Computed values

## CsCl-type iron monosilicide
MS-PBEl results
unit-cell volume: 20.46 Å³
number of formula units Z: 1

## V-phase Sc2AlSi2
r2SCAN+rVV10 results
unit-cell volume: 172.3 Å³
number of atoms in the cell: 10

## Pt4Pd3In (#139)
r²SCAN results
unit-cell volume (16 atoms): 249.2 Å³
volume per atom: 15.57 Å³

## molybdenum ditelluride (#187)
rev-vdW-DF2 results
unit-cell volume: 309.4 Å³
number of formula units Z: 4
volume per atom: 25.78 Å³

## VNb4 (#166)
PET-OMAD-S (machine-learned potential) results
unit-cell volume (hexagonal axes, Z = 3): 250.0 Å³

## NaZnCO3F (#187)
LDA results
unit-cell volume: 75.11 Å³
number of formula units Z: 1
volume per atom: 10.73 Å³

## C10H10F6BrN2P (#12)
r2SCAN+rVV10+SOC results
unit-cell volume: 677.4 Å³
number of atoms in the cell: 60
volume per atom: 11.29 Å³

## CaNiCl3 (#221)
PBEsol results
unit-cell volume: 97.70 Å³
number of atoms in the cell: 5
volume per atom: 19.54 Å³

## TeO2 (P21/c)
PBEsol results
unit-cell volume: 183.7 Å³
number of atoms in the cell: 12

## TaWMo2 (#225)
SevenNet-0 (machine-learned potential) results
unit-cell volume (Z = 4): 263.5 Å³

## PbGeTi2O6 (#107)
PBE results
unit-cell volume (Z = 2): 279.3 Å³

## AgSbSe (#14)
r2SCAN+rVV10 results
unit-cell volume: 297.8 Å³
number of formula units Z: 4

## CrI2 (P21)
r2SCAN+D3(BJ) results
unit-cell volume (Z = 2): 199.9 Å³
volume per atom: 33.31 Å³

## SrC2 (P42/mnm)
LDA results
unit-cell volume (6 atoms): 116.2 Å³

## Cu2AuSiSe4 (I-42m)
r²SCAN results
unit-cell volume: 347.4 Å³
number of atoms in the cell: 16
volume per atom: 21.71 Å³

## Sn2Pb5Si (R3m)
r²SCAN results
unit-cell volume (hexagonal axes): 895.1 Å³
number of atoms in the cell: 24
volume per atom: 37.29 Å³

## Pr3Al4Si6 (#164)
r²SCAN results
unit-cell volume: 275.9 Å³
number of formula units Z: 1

## Ca2ErH3 (P3m1)
r²SCAN results
unit-cell volume: 112.8 Å³
number of formula units Z: 1
volume per atom: 18.80 Å³

## KClF (#139)
r2SCAN+rVV10 results
unit-cell volume (Z = 4): 254.3 Å³
volume per atom: 21.19 Å³

## RaBaCuScO3Te (#99)
r2SCAN+rVV10 results
unit-cell volume: 180.5 Å³
number of atoms in the cell: 8

## antifluorite beryllium carbide
HSEsol results
unit-cell volume: 79.08 Å³
number of atoms in the cell: 12

## LaBeH5 (#44)
r²SCAN results
unit-cell volume: 120.8 Å³
number of formula units Z: 2

## La2BiO3 (#12)
r²SCAN results
unit-cell volume (Z = 2): 280.4 Å³

## Ga4PAs3 (#156)
r²SCAN results
unit-cell volume: 176.8 Å³
number of formula units Z: 1

## LiFeO2 (C2/c)
r2SCAN+U results
unit-cell volume: 288.0 Å³
number of formula units Z: 8

## Li3MnZr2Se6 (#12)
r²SCAN results
unit-cell volume: 490.8 Å³
number of formula units Z: 2

## LuRhPtSnSi (#129)
r²SCAN results
unit-cell volume: 183.0 Å³
number of formula units Z: 2

## ZrTiAs (I4/mmm)
PBEsol results
unit-cell volume (Z = 4): 206.4 Å³

## LiYbW2O8 (#13)
r²SCAN results
unit-cell volume (24 atoms): 286.6 Å³
volume per atom: 11.94 Å³

## indium nitride
PBE+SOC results
unit-cell volume (Z = 2): 64.34 Å³
volume per atom: 16.08 Å³

## β-germanium disulfide
vdW-DF3-opt2 results
unit-cell volume: 1221 Å³
number of atoms in the cell: 48
volume per atom: 25.44 Å³

## PtSn4-type IrSn4
CHGNet 0.3.0 (machine-learned potential) results
unit-cell volume (Z = 4): 480.1 Å³
volume per atom: 24.01 Å³